Simulation summary

Q: What does r2SCAN meta-GGA give for the (114) surface of TcNi in I41/amd (no spin)?
A: The surface energy per unit area is 2.84 J m⁻².

Q: What does r2SCAN+U give for the (110) surface plane of double perovskite Ba₂MnWO₆ (top layer 2 O, then Ba₂MnWO₂)?
A: The surface energy per unit area is 1.00 J m⁻².

Q: What does r2SCAN+U give for the (101̄4) surface plane of Al₃VO₆ in R32, No. 155?
A: The surface energy per unit area is 1.68 J m⁻².

Q: What does DFT (PBEsol) give for the (101̄0) surface plane of CsKNaP in P3̄m1, No. 164 (13.5 Å thick film)?
A: The surface energy per unit area is 0.41 J m⁻².